At the optB86b-vdW level, PdCl (palladium monochloride) in #63 shows a cell volume V of 166.5 Å³ and a number of formula units Z of 4.

According to DFT (PBEsol), Na2TaNbO6 in #99 has a unit cell volume (10 atoms) of 123.3 Å³.

At the PET-OMat-S (machine-learned potential) level, YNiO3 in Pnma shows a unit-cell volume (20 atoms) of 218.9 Å³.

According to DFT (r2SCAN), In2Ga3Bi in #12 has a unit cell volume (24 atoms) of 614.6 Å³.

At the DFT (r2SCAN) level, Ca2TiO4 in #55 shows a volume of the conventional unit cell of 169.3 Å³ and a number of atoms in the cell of 14.

According to hybrid DFT (HSE06), RuNi2Cu in P-6m2 has a cell volume V (Z = 1) of 46.79 Å³ and a volume per atom of 11.70 Å³.

At the DFT (PBEsol) level, InGa4PSb4 in #160 shows a volume of the conventional unit cell (hexagonal axes) of 839.5 Å³ and a number of formula units Z of 3.

At the r2SCAN+U level, MnV3O6 in P1 shows a cell volume (Z = 1) of 102.8 Å³.

According to BLYP+SOC, LiTiPdIn in #216 has a conventional cell volume of 270.9 Å³ and a number of atoms in the cell of 16.

At the DFT (r2SCAN) level, AcAsSe in #62 shows a volume of the conventional unit cell of 687.1 Å³ and a number of formula units Z of 8.

At the DFT (r2SCAN) level, Cd4ZnSe2Te3 in #44 shows a unit cell volume of 624.9 Å³ and a number of atoms in the cell of 20.

At the MACE-MPA-0 (machine-learned potential) level, monoclinic Cu2SiS3 shows a conventional cell volume (Z = 4) of 426.4 Å³.

According to DFT (r2SCAN), Mg3Se2S in #164 has a volume of the conventional unit cell (Z = 1) of 116.5 Å³.

According to DFT (r2SCAN), NaLiTeS3 in #14 has a cell volume (24 atoms) of 550.1 Å³.

According to MACE-MPA-0 (machine-learned potential), Zn3GeO in #221 has a unit cell volume of 75.43 Å³, a number of formula units Z of 1 and a volume per atom of 15.09 Å³.

According to hybrid DFT (HSE06), Rb2PdSSe in #36 has a unit-cell volume of 581.4 Å³, a number of atoms in the cell of 20 and a volume per atom of 29.07 Å³.

At the DFT (r2SCAN) level, Ce6BO6N3 in #4 shows a unit-cell volume (Z = 2) of 473.6 Å³.

According to PBE+U, NaAgMnO2 in #66 has a cell volume (40 atoms) of 614.0 Å³.

According to BLYP, nitinol austenite has a unit cell volume of 28.24 Å³ and a number of atoms in the cell of 2.

According to r2SCAN+U, Cu5V2O10 in #164 has a volume of the conventional unit cell (17 atoms) of 297.2 Å³.

According to MACE-MPA-0+D3(BJ) (machine-learned potential), InGaSeTe in R3m has a conventional cell volume (hexagonal axes) of 346.7 Å³ and a number of formula units Z of 3.

According to optB86b-vdW, 3R-molybdenum ditelluride has a conventional cell volume (hexagonal axes, 9 atoms) of 229.4 Å³ and a volume per atom of 25.49 Å³.

According to DFT (PBEsol), Ti2PdNiSi4 in Pm has a cell volume of 110.6 Å³ and a number of formula units Z of 1.

According to DFT (PBEsol), AuIn4Sb in #166 has a unit cell volume (hexagonal axes) of 481.9 Å³ and a number of formula units Z of 3.